| compound | space group | functional | density [g/cc] |
|---|---|---|---|
| NaLi2Cl3 | Cmc2_1 | PBEsol | 1.76 |